GdSb₂O₄Cl (P4/mmm); r²SCAN; unit cell volume: 127.4 Å³; number of formula units Z: 1; volume per atom: 15.92 Å³